{"compound": "La2CoRh2Ni", "space_group": "C2/m", "method": "PBEsol+DMFT", "electronic specific-heat coefficient γ [mJ/(mol K²)]": 15.912}